Calculated properties

monoclinic SnCdSbAs (space group Cc) | HSE06+D3 | magnetic moment: 0.00 μB per formula unit
cubic GaTiCo2 (space group Fm-3m) | LDA | magnetic moment: 0.73 μB per formula unit
hexagonal CuMg2Ca2P3 (space group P63/mmc) | r²SCAN+rVV10 | magnetic moment: 0.00 μB per formula unit
trigonal AlAgS2 (space group P3m1) | r²SCAN+rVV10 | magnetic moment: 0.00 μB per formula unit
orthorhombic HfAs2 (space group Pnma) | vdW-DF-cx | magnetic moment: 0.00 μB per formula unit
hexagonal VMgN2 (space group P63/mmc) | r2SCAN (remark: the magnetic order is undecided) | magnetic moment: 0.00 μB per formula unit
GaSiO3 (space group P-31m) | r²SCAN+rVV10 | magnetic moment: 0.00 μB per formula unit
monoclinic ZrMg2O4 (space group C2/m) | r2SCAN | magnetic moment: 0.00 μB per formula unit